[r2SCAN meta-GGA] SnO in No. 31: binding energy Eb of the Frohlich hole polaron = 66 meV, electron Fröhlich polaron binding energy = 41 meV